First-principles data

Na2MnSn2S6 (space group C2/m); HSE06 hybrid DFT; theoretical band gap 1.81 eV
YInS2 (space group R-3m); DFT-LDA; lowest optical phonon at the zone centre (negative if imaginary) 53.73 cm⁻¹
HfZrO4 (space group P21/c), electrons; r²SCAN + SOC; Seebeck coefficient at 300 K (doping 1e+18 per cm³) -601 μV/K; Seebeck coefficient at 300 K (doping 1e+19 per cm³) -407 μV/K; Seebeck coefficient at 300 K (doping 1e+20 per cm³) -234 μV/K; Seebeck coefficient at 300 K (doping 1e+21 per cm³) -115 μV/K
Sn7C (space group Pm); r2SCAN meta-GGA; volume 29.7 Å³/atom
LiErHg2 (space group Fm-3m); r2SCAN meta-GGA; phonon-limited resistivity at 300 K along the best direction in r2SCAN 22.51 μΩ cm; ratio of the highest to the lowest resistivity by direction in r2SCAN 1.00; phonon-limited resistivity at 77 K by Ziman's formula in r2SCAN 5.07 μΩ cm; rise of the phonon-limited resistivity with temperature at 300 K in r2SCAN 0.343 % per K; Drude lifetime of the electrons at 300 K 5.6 fs; plasma energy in r2SCAN 6.21 eV
CeNbO4 (space group C2/c); r²SCAN+U; rms displacement along one axis at 298 K (Ce) 0.076 Å; rms displacement along one axis at 298 K (Nb) 0.073 Å; rms displacement along one axis at 298 K (O) 0.095 Å
monolayer WSe2 on Ru(10-10); r²SCAN+rVV10; unrelaxed work of separation 1.323 J/m²; spacing 2.315 Å; work function of the contact 4.827 eV; change of vacuum level on adding the sheet -0.518 eV
InGa2As3 (space group C222); DFT (PBEsol); volume 24.4 Å³/atom
Rb2NaSnOF5 (space group I4mm); HSE06 hybrid DFT; theoretical band gap 4.62 eV
Ca2Ru3CoGe4 (space group P-4m2), neutral Co antisite on the Ru site (site 2 of 3), 30-atom cell, from the pure elements; r2SCAN meta-GGA; defect formation energy 0.32 eV
CuHg2BS4 (space group I-4), +0.75% uniaxial strain along [100]; DFT (PBEsol); energy relative to the unstrained cell 0.187 meV/atom; uniaxial stress, positive in tension 0.427 GPa
YZnNS (space group R-3m); PET-OMAD-S+D3(BJ) (machine-learned potential); volume 16.2 Å³/atom
CsCdAs (space group P4/nmm); DFT (PBEsol); lowest optical phonon at the zone centre (negative if imaginary) 35.10 cm⁻¹
TlLaGeSe4 (space group Pbca), La on Ge's site, in the growth that favours it most; r²SCAN+rVV10 with HSE06 band edges; formation energy with Fermi level at valence band top (charge +1) 2.17 eV; formation energy with Fermi level at valence band top (charge 0) 2.58 eV; formation energy with Fermi level at valence band top (charge -1) 3.27 eV
Mo2Co3Si Laves phase; r²SCAN+rVV10, from the optical spectrum; plasma energy of the free electrons 2.97 eV
(001)-oriented Ni3RhPt2 surface (space group C2/m), slab: large; r2SCAN meta-GGA; adsorption energy of O by r2SCAN 0.94 eV
K4Y3NpS8 (space group R-3m); r²SCAN+rVV10 shifted to the HSE06 gap; theoretical onset above band gap 0.04 eV; onset of direct absorption at 10 per μm 3.24 eV; direct absorption at 589 nm 3.1 per μm; efficiency of an ideal solar cell 0.5 μm thick by direct absorption 23.6 %
Be2FeF6 (space group C2/c); r²SCAN+U; electron mass (along c) 29 m_e
YbAgO2 (space group R-3m); r2SCAN meta-GGA; distance to the next valence band of its spin 0.00 eV
Pr2Mn3Cu9As7 (space group P-6); r2SCAN meta-GGA (remark: metallic, and in good metals electrons carry most of the heat); bulk over shear modulus 2.28; longitudinal sound speed 4.64 km/s; transverse sound speed 2.44 km/s; mean sound speed 2.73 km/s; Debye temperature 321 K; minimum lattice thermal conductivity 0.83 W/(m K)
CsTl3In2Cl6 (space group C2/m); HSE06 hybrid DFT; theoretical least direct gap 3.08 eV; theoretical band gap with spin-orbit coupling 2.89 eV; theoretical least direct gap with spin-orbit coupling 2.97 eV
Sr5Ga6O14 (space group P2_1/c), self-trapped hole polaron; r2SCAN meta-GGA; trapping energy 0.95 eV; level above valence band 2.16 eV; distortion energy 1.21 eV; hopping barrier 0.36 eV
Hf3TaSb (space group C2/m); r2SCAN meta-GGA; interband ε2 (3 eV) 16; interband ε2 (5 eV) 13
Zr2Ti (space group I4/mmm); DFT (PBEsol); resistivity times mean free path, ρλ (along c) 6.476 10⁻¹⁶ Ω m²